Simulation summary

Ni7Pt in P-6m2, -2.4% isotropic strain within the (0001) plane / PBEsol+DMFT / electronic heat capacity coefficient γ 137.12 mJ/(mol K²)
Ni2ZrMg in Immm / PBEsol+DMFT / electronic heat capacity coefficient γ 7.680 mJ/(mol K²)
Ru4Rh3Co in Pm, -0.8% biaxial strain in the (001) plane / PBEsol+DMFT / electronic heat capacity coefficient γ 32.920 mJ/(mol K²)
SnFe3 in P63/mmc, uniaxial strain ∥ [1-100]: -0.5% / PBEsol+DMFT / electronic heat capacity coefficient γ 142.08 mJ/(mol K²)
Nb2Co in I4/mmm / PBEsol+DMFT / electronic heat capacity coefficient γ 18.651 mJ/(mol K²)
Ti3Si5 in P-62m, in the unit cell of Sc3Si5 / PBEsol+DMFT / electronic heat capacity coefficient γ 16.216 mJ/(mol K²)
YPd2P2 in P4/mmm / PBEsol+DMFT / electronic heat capacity coefficient γ 5.095 mJ/(mol K²)
Ni7Ag in R-3m / PBEsol+DMFT / electronic heat capacity coefficient γ 186.72 mJ/(mol K²)
RhIr in P4/mmm / PBEsol+DMFT / electronic heat capacity coefficient γ 5.758 mJ/(mol K²)
AlWMoTa in I4/mmm / PBEsol+DMFT / electronic heat capacity coefficient γ 10.288 mJ/(mol K²)
FeLa3C3 in Cmcm, (001) facet, 10.9 Å thick / PBEsol+DMFT / electronic heat capacity coefficient γ 14.000 mJ/(mol K²)
NiLa5Te2 in Pbam, (100) facet, 8.1 Å thick / PBEsol+DMFT / electronic heat capacity coefficient γ 27.216 mJ/(mol K²)
TiTe3Se in Ama2 / PBEsol+DMFT / electronic heat capacity coefficient γ 4.570 mJ/(mol K²)
Zr2CuPdAl2 in C2/m / PBEsol+DMFT / electronic heat capacity coefficient γ 18.048 mJ/(mol K²)
Al4Pt3Ni3Co2 in Pm, at a pressure of 5 GPa / PBEsol+DMFT / electronic heat capacity coefficient γ 38.60 mJ/(mol K²)
VWAuPt in Pmmm / PBEsol+DMFT / electronic heat capacity coefficient γ 9.352 mJ/(mol K²)